Calculated properties

r2SCAN+U run on CsK2UF6 in R3 finished: calculated minimum direct energy gap = 1.00 eV, calculated Eg (with SOC) = 0.77 eV
HSE06 run on cesium holmium cadmium telluride CsHoCdTe₃ in Cmcm, no. 63 (remark: 4f levels left out) finished: calculated minimum direct energy gap = 2.26 eV
vdW-DF-cx run on sodium manganese fluoride NaMnF₃ in Pnma, no. 62 finished: calculated minimum direct energy gap = 2.56 eV
HSE06 run on rubidium potassium indium oxide RbKIn₂O₂ in Cm, no. 8 finished: calculated minimum direct energy gap = 1.68 eV, calculated Eg (with SOC) = 1.03 eV